Formula	Theory	d(SFE)/dc [mJ/m² per at.%]	SFE of the solute-free matrix [mJ/m²]	Solute misfit volume [Å^3]
Pb in Ru	r2SCAN	-48.663	702.062	8.370